DFT results

In4N2AsSb [Pmm2]
functional: BEEF-vdW
density of states within about 0.2 eV of the Fermi level: 0.242 states/eV per atom

RuPtGa2 [Fm-3m]
functional: PBEsol
density of states within about 0.2 eV of the Fermi level: 0.409 states/eV per atom
Drude plasma energy (mean over directions): 5.187 eV
resistivity times mean free path, ρλ (mean over directions): 14.43 10⁻¹⁶ Ω m²